{"formula": "trigonal NaErMgCl₆", "sg": "P3̄1c", "xc": "r²SCAN+rVV10", "electron effective mass in the ab plane [m_0]": 1.8, "m_e*[001] [m_0]": 18}
{"formula": "Ba2YPdO6", "sg": "Fm-3m", "xc": "r²SCAN", "occupation n_5p per Ba atom": 5.9, "normalized first moment of the occupied Ba 5p projected density of states about E_F [eV]": -10.67, "occupation n_4d per Y atom": 1.4, "normalized first moment of the occupied Y 4d projected density of states about E_F [eV]": -2.57, "occupation n_4d per Pd atom": 7.6, "normalized first moment of the occupied Pd 4d projected density of states about E_F [eV]": -4.27}
{"formula": "Eu2NiPdZn2Al4", "sg": "Amm2", "xc": "GGA-PBEsol", "bulk modulus B_0 [GPa]": 81}
{"formula": "Cs2MnGaH6", "sg": "P-3m1", "xc": "r²SCAN shifted to the HSE06 gap", "n_∞": 1.96, "electronic part of the relative permittivity (ε_el)": 3.84, "refractive index n (λ = 589 nm)": 2.04, "zero-frequency electronic birefringence Δn(0)": 0.237, "optical birefringence at 589 nm": 0.289, "Abbe no.": 15}